{"compound": "CuGe2N3", "space_group": "Cmc2_1", "method": "r²SCAN", "unit cell volume (Z = 4) [Å³]": 270.0, "volume per atom [Å³]": 11.25}
{"compound": "ScPbPBr2", "space_group": "P-6m2", "method": "LDA", "unit cell volume [Å³]": 169.0, "number of atoms in the cell": 5}